{"compound": "triclinic K₄Ta₂Se₉", "space_group": "P1̄", "method": "r2SCAN, harmonic", "upper bound over lower bound of the lowest forbidden phonon frequency range (DFT-r2SCAN, 1 if there is none)": 1.08, "phonon zero-point energy computed with the r2SCAN functional [meV per atom]": 22.8, "vibrational contribution to the entropy at 298 K using the r²SCAN functional [J/(mol K)]": 656}